ordered Cs0.5Li0.5CuCl3 (I-4m2), at 1.5 GPa | vdW-DF-cx (remark: doubtful) | calculated Eg: 0.0 eV
Cu3N (Pm-3m), -3.6% uniaxial strain along [001], other dimensions held | DFT (PBEsol) | total energy per atom referenced to zero strain: 19.12 meV atom⁻¹ | axial stress under uniaxial loading (tensile positive): -12.15 GPa
Ni5 O12 Sr2 (P-1), no spin | r²SCAN+rVV10 | mean atomic volume: 12 Å³ per atom
Fe1 O6 Ru1 Ti2 (R3) | AM05 | calculated Eg: 0.0 eV
Rh1 Ti6 Zn1 (Pm-3) | DFT (PBE) | enthalpy of formation: -0.3 eV atom⁻¹
Be7 Hg1 S6 Te2 (P3m1) | SevenNet-0 (machine-learned potential) | modulus of rigidity (Hill average): 27.31 GPa | Young's modulus E in the Hill approximation: 71.70 GPa | elastic stiffness coefficient c11: 92.53 GPa | elastic stiffness coefficient c12: 45.64 GPa | elastic stiffness coefficient c13: 41.61 GPa | elastic stiffness coefficient c33: 138.6 GPa
C2 Hf1 Mo1 W1 (R3m) | r2SCAN meta-GGA | mean atomic volume: 13 Å³ per atom
Pb1 Sc3 Se4 (Pm-3m) | DFT (PBE) | enthalpy of formation: -1.2 eV atom⁻¹
ordered AlTe0.25Se0.25S0.5, 2D sheet | r2SCAN meta-GGA | nearest-neighbor distance averaged over all atoms: 2.378 Å | thickness t measured between outermost atomic centres: 5.116 Å | cell parameter a: 3.757 Å | lattice constant b: 6.457 Å | mean distance between the aluminum site and the 4 closest atoms: 2.474 Å
Al2 As1 In1 P2 (I-4m2) | mBJ | harmonic mean of the directional hole effective masses: 0.332 m0
InAlPAs (P3m1), +1.5% biaxial strain in the (0001) plane | PBE+D3(BJ) | total energy per atom referenced to zero strain: 4.938 meV atom⁻¹ | mean in-plane stress σ∥ (positive = tensile): 2.119 GPa
Ba1 Ge3 Ni5 (Cmcm) | r2SCAN meta-GGA | net spin moment: 0.0 μB/atom
ordered KMnSb0.5P0.5 (P4mm) | r2SCAN meta-GGA | highest magnetic moment on any atom: 4.05 μB | magnetization: 0.00 T | energy of the lowest non-ferromagnetic order relative to the ferromagnetic state: -348 meV per magnetic atom
F1 O2 Rb1 Se1 (P2_1/m) | G0W0 from r²SCAN, before the exciton | one-shot GW bandgap before subtracting the exciton binding energy: 7.01 eV
O9 Pb1 W3 (Amm2) | r2SCAN meta-GGA | enthalpy of formation: -2.1 eV atom⁻¹
I3 Na1 O8 (P-42_1m) | r2SCAN meta-GGA | mean atomic volume: 17 Å³ per atom
stannic oxide (P3_121), (0001) facet, 6.3 Å film | HSE06+D3(BJ) | calculated Eg: 3.0 eV; vs experiment: bulk SnO2 (phase not stated): band gap = 3.6 eV (macroscopic bulk)
lanthanum monoselenide (Fm-3m), on the lattice of LaS | DFT (PBEsol) | density of states N(E) averaged over approximately EF ± 0.2 eV: 0.525 states/eV per atom | mean Fermi speed: 7.541 10⁵ m/s | modulus of rigidity (Hill average): 40.99 GPa | Young's modulus E in the Hill approximation: 110.7 GPa | elastic stiffness coefficient c11: 312.3 GPa | elastic stiffness coefficient c12: 29.11 GPa
gamma-titanium aluminide, at 20 GPa | DFT (PBEsol) | mean atomic volume: 14 Å³ per atom
Cu1 Ge1 In1 O6 Sn1 (R3) | DFT-LDA (remark: doubtful: it includes the strain energy of another functional's geometry) | mixing energy relative to CuInSn2O6 and CuInGe2O6 in the R3 structure: 33.45 meV atom⁻¹
F1 Np1 O3 (Cm) | r²SCAN+rVV10 | calculated density: 7.02 g/cm^3 | signed distance to the hull of all other phases (positive above): 154 meV atom⁻¹ | atomization energy per atom: 5.53 eV atom⁻¹
F2 O3 Te2 (P-1) | r²SCAN+rVV10 | enthalpy of formation: -1.6 eV atom⁻¹
F1 Mn1 O3 Ta1 (Cc) | r²SCAN+U | transport spin polarization for the optimal current direction: 0.0 % | maximum altermagnetic splitting ΔE_max: 0.00 eV | mean altermagnetic spin-splitting energy ⟨ΔE⟩: 0.000 eV | E(lowest non-altermagnetic order) − E(lowest altermagnetic order): -0.5 meV per magnetic atom
Ag1 Cd1 I6 Sc1 (P312) | r²SCAN+rVV10 | effective mass of electrons: 0.54 m0